crystal; symmetry; theory; remark; result
orthorhombic YScGe2; Pmmn; r2SCAN; -; total magnetic moment 0.00 μB per formula unit
orthorhombic CuPt15Se16; Fmmm; r2SCAN; -; net magnetic moment 0.00 μB per formula unit
Ho3Sb5O12; I-43m; r2SCAN; 4f moments left out; total magnetic moment 0.00 μB per formula unit
monoclinic K4IrO4; C2/m; r2SCAN; -; total magnetic moment per formula unit 0.00 μ_B
cubic AlTi7N8; Fm-3m; r2SCAN; -; magnetic moment 0.00 μB per formula unit
LiCa5BiS2F10; I4mm; r2SCAN; -; total spin moment 0.00 μB/formula unit
orthorhombic LiAlTiO4; Imma; r2SCAN; -; total spin moment per formula unit 0.00 μB
orthorhombic ThMn2Pt3Sb3; Imm2; r2SCAN; -; magnetic moment 9.05 μB per formula unit
hexagonal Be2AlF7; P63/m; r2SCAN+rVV10; -; net magnetic moment 0.00 μB/formula unit
TaCo4; I4/m; r2SCAN; another spin order may be lower; total spin moment 5.75 μB per formula unit
tetragonal CuZn2AlS4; I-4; r2SCAN; -; magnetic moment 0.00 μB/formula unit
orthorhombic Fe4O5; Cmcm; r2SCAN+U; -; magnetic moment 0.00 μB/formula unit
trigonal CoCuAl; P3m1; PBE; "doubtful; another spin order may be lower"; net magnetic moment 1.14 μB per formula unit
triclinic ReO(PO4); P-1; r2SCAN; -; magnetic moment per formula unit 0.00 μB
orthorhombic AgFeSnSe4; Imma; HSEsol; another spin order may be lower; magnetic moment per formula unit 1.00 μB
tetragonal MnPtCo6; P4/mmm; PBEsol; "not the ground state; doubtful"; total spin moment 11.65 μB per formula unit
monoclinic CoSO4F; C2/c; r2SCAN; -; net magnetic moment 0.00 μB per formula unit
tetragonal Li2MnBeP2; P4/nmm; r2SCAN+rVV10; -; total spin moment per formula unit 0.00 μB
U2O2Te; I4/mmm; r2SCAN; the magnetic order is undecided; total spin moment 6.0 μB per formula unit
hexagonal Y3Sc3MoSb2; P-62m; r2SCAN; -; total spin moment 0.16 μB per formula unit
tetragonal Mg2Ti2Ru; I4/mmm; SCAN; -; magnetic moment per formula unit 0.00 μB
tetragonal LaIrSi; I41md; r2SCAN; -; total magnetic moment per formula unit 0.00 μB
LiMnO2; Pmmn; r2SCAN+U; -; total spin moment 0.00 μB/formula unit
cubic Fe4Ni8In3Ga; Pm-3m; r2SCAN; another spin order may be lower; net moment per formula unit 14.75 μB